Task: estimate the GGA-PBE result for SrSnO$_3$ in No. 127.
Answer: cell volume 136.9 Å³ and number of atoms in the cell 10

Q: What does rev-vdW-DF2 give for W$_2$SeTe$_3$ in No. 164?
A: The cell volume is 290.2 Å³ and the number of atoms in the cell is 12.

Task: estimate the r²SCAN result for nine-layer rhombohedral BaRuO$_3$.
Answer: cell volume (hexagonal axes) 621.5 Å³ and number of formula units Z 9

Task: estimate the DFT-LDA result for 2H-AlN.
Answer: cell volume (4 atoms) 40.89 Å³ and volume per atom 10.22 Å³

Q: What does r²SCAN give for LiAsSe in No. 11?
A: The cell volume is 138.7 Å³, the number of atoms in the cell is 6 and the volume per atom is 23.12 Å³.

Task: estimate the GGA-PBEsol result for GaAlNAs in No. 156.
Answer: cell volume (Z = 1) 65.94 Å³

Task: estimate the HSE result for La$_4$SeS$_3$Cl$_4$ in No. 6.
Answer: cell volume (12 atoms) 290.0 Å³ and volume per atom 24.17 Å³

Task: estimate the r²SCAN result for MgZn2-type ScRe$_2$.
Answer: cell volume (12 atoms) 205.4 Å³ and volume per atom 17.12 Å³